DFT results

Calculations on orthorhombic Y6RhPd2 in Immm with DFT-r2SCAN yield a width of hyperbolic range of 0.00 eV and a mean interband ε2 from 800 to 2500 nm of 37. Calculations on cubic MgTiRhAl in F-43m with DFT-r2SCAN yield a mean electron effective mass of 1.50 m_e. Calculations on orthorhombic NbRuMo2 in Imm2 with PET-OMAD-S (machine-learned potential) yield a shear modulus (Hill average) of 84.38 GPa, a Young's modulus (Hill average) of 227.1 GPa, a Poisson's ratio (Hill average) of 0.345, a longitudinal speed of sound in a polycrystal of 5.856 km/s, a transverse speed of sound in a polycrystal of 2.846 km/s and an elastic Debye temperature of 382.9 K. With DFT-HSE06, we obtain for monoclinic FeVO3 in P2_1/c a calculated least direct gap of 2.02 eV. Calculations on tetragonal La4YCu5 in P4/mmm with DFT-r2SCAN yield a plasma frequency of 4.86 eV, a rms Fermi velocity of 5.70 ×10⁵ m/s, a resistivity times mean free path of 12.2 ×10⁻¹⁶ Ω m², a lowest plasma frequency of 4.14 eV, a highest plasma frequency of 5.18 eV and a resistivity times mean free path along best axis of 10.8 ×10⁻¹⁶ Ω m². Calculations on orthorhombic inverse perovskite Ca3SiO(001) surface in Pnma (top layer 2 Ca, then Ca, from the bulk band edges) with DFT-r2SCAN (remark: The ionisation energy lies outside the usual range, so it may be wrong) yield a surface electron affinity of 1.4 eV. With DFT-r2SCAN, we obtain for tetragonal ScHfFe2 in P4/mmm a resistivity times mean free path along worst axis of 16.7 ×10⁻¹⁶ Ω m². With DFT-HSE06, we obtain for a B-for-Si substitution (B_Si) in pseudocubic Si3P4 in P-43m a transition level above valence band (0/-1) of 0.32 eV and a transition level below conduction band (0/-1) of 0.70 eV. As measured, KIO3 (monoclinic) has a density of 3.93 g/cm³ (305 K) and a formation enthalpy of -121.5 kcal/mol (298 K). Calculations on rhombohedral potassium iodate in R3 with DFT-r2SCAN yield an energy above hull of 0.0 meV/atom, a cohesive energy of 3.12 eV/atom, a density of 4.00 g/cm³ and a formation energy with spin-orbit coupling of -0.982 eV/atom. With DFT-r2SCAN, we obtain for the (10-3) surface of MnFe4Ga in P-1 a surface energy of 2.0 J/m2. Calculations on CoSc7Cl12 in R-3 with r2SCAN with spin–orbit coupling (remark: The undoped crystal's own electrons and holes change the coefficient by 10 μV/K or more up to 10¹⁹ per cm³ at 300 K, up to 10²¹ at 600 K and up to 10²¹ at 900 K, and the second set's often at heavier doping and lower temperature too. Those values hang on the gap, and on giving electrons and holes the same relaxation time. r2SCAN usually makes a gap too narrow. HSE06 gives these bands a gap of 0.65 eV) yield a undoped Seebeck coefficient with scattering by density of states (300 K) of 388 μV/K, a undoped Seebeck coefficient with scattering by density of states (600 K) of 252 μV/K and a undoped Seebeck coefficient with scattering by density of states (900 K) of 208 μV/K. With DFT-r2SCAN, we obtain for orthorhombic CaPt5As2 in Immm a permittivity at 633 nm (ε1) of 1.8 and a permittivity at 633 nm (ε2) of 19. Calculations on RhPt2Cu in Cmmm with DFT-r2SCAN yield a volume of 14 Å³/atom. With ωB97X, we obtain for monoclinic LiCdCl3 in C2/m a calculated smallest direct gap of 9.645 eV. With DFT-r2SCAN, we obtain for rhombohedral MgZn4S3Se2 in R3m (remark: without LO-TO splitting) a highest zone-center phonon frequency of 385 cm-1. Calculations on tetragonal Rh2CoSb in I4/mmm with DFT-r2SCAN yield a resistivity times mean free path along worst axis of 20.1 ×10⁻¹⁶ Ω m² and a spin polarisation of current of 52 %. With DFT-r2SCAN, we obtain for MnFeGa12 in Pm an electrons per atom (filled shells, Ga 4p) of 2.0 and a band centre from the Fermi level (filled shells, Ga 4p) of -3.85 eV. With DFT-HSE06, we obtain for tetragonal BaIrRhP2 in I-4m2 a calculated band gap of 0.0 eV. With DFT-r2SCAN, we obtain for rhombohedral YIrH6 in R-3m an energy above hull of 0.0 meV/atom, a cohesive energy of 3.68 eV/atom, a density of 7.13 g/cm³ and a formation energy with spin-orbit coupling of -0.525 eV/atom. With r2SCAN+rVV10, we obtain for Ir(100) [Fm-3m] grown on TiAl(001) [P4/mmm], fit 4 a work of separation of 7.83 J/m², a shortest distance across of 2.63 Å and a contact potential of 1.01 eV. Calculations on La6Mg23 in Fm-3m with DFT-r2SCAN yield a mean Bader charge (La) of 0.90 e and a mean Bader charge (Mg) of -0.23 e. Calculations on a Mo-for-Al substitution (Mo_Al) in AlO glass (atomic ratio Al:O = 40:60) (site average) with DFT-HSE06 (remark: this method failed its lab check; a learned potential made the glass) yield a transition level above valence band (0/-1) of 4.96 eV and a transition level below conduction band (0/-1) of 0.51 eV. With AM05, we obtain for orthorhombic ordered MnAl0.5In1.5 in Fmmm a net magnetic moment of 0.7 μB/atom. With LAK, we obtain for Hf2SiPTe2 in P-4m2 (remark: doubtful: it includes the strain energy of another functional's geometry) a formation energy of -0.7 eV/atom. Calculations on monoclinic InSbS4 in P2/m (uniaxially strained by -1.5% along [010], zero transverse strain) with optPBE-vdW yield a lowest optical phonon at the zone centre (negative if imaginary) of 66.66 cm⁻¹. Calculations on a native F interstitial (F_i) in hexagonal Rb2ThF6 in P-62m with r2SCAN with HSE06 band edges yield a zero phonon line (electron capture at charge 0) of 6.54 eV, a relaxation energy (electron capture at charge 0) of 2.82 eV, an emission peak if radiative (electron capture at charge 0) of 3.72 eV and an emission width at 300 K (electron capture at charge 0) of 1.02 eV. With DFT-r2SCAN, we obtain for Pd2PtCu in Cmcm a formation energy of -0.1 eV/atom. Calculations on monoclinic SrYScTe4 in P2/m with r2SCAN with independent particles and HSE06's gap, where absorption reaches 1 per μm (remark: 0.91 eV above the gap) yield a photon energy at which absorption reaches 1 per μm of 1.99 eV. With DFT-r2SCAN, we obtain for orthorhombic Cu3GeO4 in Pmn2_1 a formation energy of -0.9 eV/atom. Calculations on Tc9Ni in P21/m with DFT-PBEsol yield a logarithmic mean energy of the phonons that couple of 20.2 meV, a London penetration depth without defects of 47 nm, a coherence length without defects of 76 nm, a spread of the superconducting gap over the Fermi surface of 44 % and a product of λ and the phonons' mean square energy of 302 meV². Calculations on monoclinic Sr2Ti6O13 in C2/m with r2SCAN+U yield a field gradient Vzz (Sr) of 5.78 ×10²¹ V/m², a field gradient's asymmetry (Sr) of 0.87, a quadrupole coupling size (Sr) of 42.6 MHz and a highest NQR line (Sr) of 6.64 MHz. With DFT-r2SCAN, we obtain for tetragonal MnRhIr2 in I4/mmm a volume of 14 Å³/atom.